DFT results

According to r2SCAN meta-GGA, Zr2MnGa2 in P4/mbm has a N_4d(E_F) of Zr in states/(eV·Zr atom) of 1.27, a N_3d(E_F) of Mn in states/(eV·Mn atom) of 1.08, a N_4s(E_F) of Ga in states/(eV·Ga atom) of 0.013 and a N_4p(E_F) of Ga in states/(eV·Ga atom) of 0.23.